First-principles data

[PBEsol+DMFT] MnCo in P-3m1: electronic heat capacity coefficient γ = 12.320 mJ/(mol K²)